Simulation summary

An interstitial P atom in niobium vanadium carbide NbV₂C₂ (space group R3̄m, #166) was studied in r2SCAN meta-GGA, where its binding energy of one added P atom equals -0.73 eV, its volume that one added P atom takes up equals 12.5 Å³ and its change of the cell's net moment with one P atom added equals 0.00 μB.